Simulation summary

crystal, space group, method, result
F5NbORb2, I4mm, r2SCAN shifted to the HSE06 gap, zero-frequency electronic refractive index 1.52; optical dielectric constant 2.30; refractive index n (λ = 589 nm) 1.53; optical birefringence (λ → ∞) 0.099; Δn(589 nm) 0.107; Abbe no. 59
TlLaZnSe3, Cmcm, r2SCAN+rVV10, electric field gradient V_zz at Tl -4.15 ×10²¹ V/m²; Tl quadrupolar asymmetry parameter η_Q 0.46; electric field gradient V_zz at La 5.27 ×10²¹ V/m²; La quadrupolar asymmetry parameter η_Q 0.01; magnitude of C_Q(La) 26.2 MHz; highest nuclear quadrupole resonance frequency of lanthanum 5.62 MHz
AgY2Zn7, P-4m2, r2SCAN, real part of the relative permittivity at 633 nm -11; absorptive part ε_2 of the complex permittivity for 633 nm light 8.3
CaGaLaPd, Amm2, r2SCAN, absorptive part of the interband relative permittivity at 0.5 eV 60; absorptive part of the interband relative permittivity at 0.75 eV 54; absorptive part of the interband relative permittivity at 1 eV 39; absorptive part of the interband relative permittivity at 1.25 eV 27; absorptive part of the interband relative permittivity at 1.5 eV 18; absorptive part of the interband relative permittivity at 2 eV 12